rVV10 gives HfNb2Te6 (P-31m, No. 162) a conventional cell volume (9 atoms) of 259.3 Å³.

GGA-PBEsol predicts that V4Rh (C2/m, No. 12) has a conventional cell volume of 129.6 Å³ and a number of formula units Z of 2.

r²SCAN gives Li3MgPd4Be16 (P-43m, No. 215) a conventional cell volume of 234.2 Å³, a number of atoms in the cell of 24 and a volume per atom of 9.760 Å³.

r²SCAN predicts that CaMg5AlIn (C2/c, No. 15) has a conventional cell volume of 753.5 Å³ and a number of formula units Z of 4.

GGA-PBEsol gives AuAgIn2 (P3m1, No. 156) a conventional cell volume (Z = 1) of 82.63 Å³ and a volume per atom of 20.66 Å³.

GGA-PBE predicts that K2SiH3Br (R3m, No. 160) has a conventional cell volume (hexagonal axes) of 513.0 Å³ and a number of atoms in the cell of 21.

DFT-LDA gives SnO2 (P3_221, No. 154) a conventional cell volume (9 atoms) of 128.2 Å³ and a volume per atom of 14.25 Å³.

r²SCAN gives In2Al2P3As (Pmm2, No. 25) a conventional cell volume of 188.9 Å³, a number of atoms in the cell of 8 and a volume per atom of 23.61 Å³.